Calculated properties

VSb<sub>3</sub>Se<sub>8</sub> (R-3m), at 300 K | r2SCAN+rVV10 (remark: metallic, and in good metals electrons carry most of the heat; the lattice part leaves out scattering by electrons, so may be too high) | a-axis phonon thermal conductivity κ<sub>ph</sub> 8.6 W/m·K | κ<sub>L</sub> along b 8.6 W/m·K | lattice thermal conductivity along the c axis 1.5 W/m·K
Y<sub>2</sub>ZrO<sub>5</sub> (Pnma), at 300 K | r²SCAN | a-axis phonon thermal conductivity κ<sub>ph</sub> 5.9 W/m·K | κ<sub>L</sub> along b 7.6 W/m·K | lattice thermal conductivity along the c axis 6.8 W/m·K